DFT results

Formula & Symmetry & Method & Refractive index at long wavelengths & Electronic permittivity & Refractive index at 589 nm & Birefringence at long wavelengths & Birefringence at 589 nm & Abbe number \\
\hline
BiGaO3 & R3c & r2SCAN shifted to the HSE06 gap with spin–orbit coupling & 2.35 & 5.50 & 2.44 & 0.063 & 0.082 & 19 \\